Calculations on the Cu 2p core level of Cu2V2O7 in Fdd2 (reference: copper, in space group 225) with r2SCAN (remark: Divalent Cu's line probably comes out about 2 eV too low, so even the shift's sign may be wrong) yield an initial-state shift of -0.78 eV.
Calculations on PdPtTeO$_6$ in P-31c with r2SCAN yield a VB1–VB2 splitting in the spin channel of the VBM of 0.00 eV.
Calculations on CsNa2Cu3P2 in R-3m with r2SCAN yield a main component V$_{zz}$ of the EFG tensor at Cs of -5.30 ×10²¹ V/m², an EFG asymmetry parameter η at the Cs site of 0.00, a magnitude of e²qQ/h at the Cs site of 0.439 MHz, a Cs NQR frequency ν$_{NQR}$ (highest line) of 0.094 MHz, a main component V$_{zz}$ of the EFG tensor at Na of 1.64 ×10²¹ V/m² and an EFG asymmetry parameter η at the Na site of 0.00.
Calculations on YNbPt2Sn2 in Pmn21 with r2SCAN yield an E$_{hull}$ of 0.0 meV atom⁻¹, a crystal binding energy relative to isolated atoms of 5.68 eV per atom, a theoretical density of 10.19 g/cm3 and a formation energy with SOC of -0.938 eV per atom.
Calculations on La$_4$CuMn$_3$O$_{12}$ in P-1 with r2SCAN+U yield a bulk modulus of 165 GPa.
Calculations on a neutral vacancy on the Te sublattice ($\mathrm{V_{Te}}$) in Zn$_2$TeSe in P3m1 (Te-rich) with r2SCAN+rVV10 yield a change in total magnetic moment of 0.0 μB.
Calculations on an a-P$_{0.9}$La$_{0.1}$O$_{2.4}$/GaN gate stack with r2SCAN (remark: a learned potential made the glass) yield a density ρ of the insulating film of 2.411 g/cm3 and an electronic contribution to the insulator's dielectric constant of 2.198.
Calculations on Pnma Sr3GeO(010) on I41/a CaWO4(001) with r2SCAN+rVV10 with HSE06 band edges yield a valence-band edge of the film above that of the substrate of 5.24 eV and a conduction-band edge of the film above that of the substrate of 0.312 eV.
Calculations on negative charge carriers (e⁻) in K$_2$SnAs$_2$S$_6$ in P-3 with HSE06 with spin–orbit coupling yield a 900 K Seebeck coefficient when doped to 1e+18 carriers per cubic centimeter of -554 μV/K, a 900 K Seebeck coefficient when doped to 1e+19 carriers per cubic centimeter of -357 μV/K, a 900 K Seebeck coefficient when doped to 1e+20 carriers per cubic centimeter of -175 μV/K and a 900 K Seebeck coefficient when doped to 1e+21 carriers per cubic centimeter of -45 μV/K.
With HISS, we obtain for Zr$_2$PdSb$_3$ in P-4m2 a lowest Γ-point phonon frequency excluding acoustic modes (imaginary reported as negative) of 55.16 cm^-1.
With r2SCAN+rVV10 with HSE06 band edges, we obtain for the H interstitial ($\mathrm{H_{i}}$) in Zn$_3$Te$_2$Se in Cc (under the most favorable growth conditions for the defect) a defect formation energy at the valence band maximum (q = +1) of 1.24 eV and a defect formation energy at the valence band maximum (q = -1) of 3.32 eV.
With r2SCAN+rVV10, we obtain for Y$_6$AsTe$_2$Se$_3$ in C2/m a G-modulus of 40.0 GPa, a Young's modulus of 102 GPa, a Poisson ratio of 0.27, a theoretical density of 5.95 g/cm3, an inverse volume compressibility of 75.4 GPa and a universal elastic anisotropy (A$_U$) of 1.7.
With r2SCAN+U, we obtain for Li4Cu3Mn(PO4)4 in Pm an E$_{hull}$ of 12 meV atom⁻¹ and a theoretical density of 3.80 g/cm3.
Calculations on Ca$_3$Fe$_6$Sn$_2$O$_{16}$ in Pm with HSE06 yield a largest sphere-integrated Fe moment magnitude of 4.03 μB and a largest sphere-integrated O moment magnitude of 0.31 μB.
With r2SCAN, we obtain for CuScSnS$_3$ in Cmc2$_1$ a d$_{NN}$(Cu–S) of 2.27 Å, a d$_{NN}$(Sc–S) of 2.57 Å and a d$_{NN}$(Sn–S) of 2.64 Å.
With r2SCAN+rVV10, we obtain for Cs$_2$LiInBi$_2$ in Ibam a G-modulus of 8.0 GPa, a Young's modulus of 20.8 GPa, a Poisson ratio of 0.30, a theoretical density of 5.85 g/cm3, an inverse volume compressibility of 17.0 GPa and a universal elastic anisotropy (A$_U$) of 1.9.
Calculations on HfZrAu$_2$ in P4mm with r2SCAN+SOC yield a density of states within about 0.2 eV of the Fermi energy of 0.498 states/eV per atom and an average v$_F$ of 4.639 10⁵ m/s.
With PBEsol, we obtain for CsBr$_2$ (110) in I4/mmm (6.9 Å slab) a calculated smallest valence-to-conduction band gap at the same k-point of 2.200 eV.
Calculations on Hf$_2$Pt in I4/mmm with r2SCAN yield a formation energy per atom of -0.80 eV per atom.
Calculations on CaTiW(PO$_4$)$_3$ in Cc with r2SCAN+U yield a d$_{NN}$(P–O) of 1.51 Å, a d$_{NN}$(Ti–O) of 1.98 Å, a d$_{NN}$(W–O) of 1.98 Å and a d$_{NN}$(Ca–O) of 2.35 Å.
With HSE06+D3, we obtain for C6H2Cl2O4 in P21/c (+1% biaxial strain in the (001) plane) a maximum first-shell C–neighbour separation r$_{max}$ of 1.504 Å and a strain perpendicular to the (001) plane of -1.504 %.
With WC, we obtain for TaMoCuPt in Pmmm an atomic volume of 14.8 Å³ per atom.
Calculations on CrMnFe$_{14}$ in Cmmm with r2SCAN yield a Cr 3d PDOS at E$_F$ (states/eV/Cr atom) of 0.41, a Mn 3d PDOS at E$_F$ (states/eV/Mn atom) of 0.72 and a Fe 3d PDOS at E$_F$ (states/eV/Fe atom) of 0.60.
Calculations on K$_2$MgCrF$_6$ in I4/mmm with r2SCAN+U yield an E$_{hull}$ of 34 meV atom⁻¹ and a theoretical density of 3.27 g/cm3.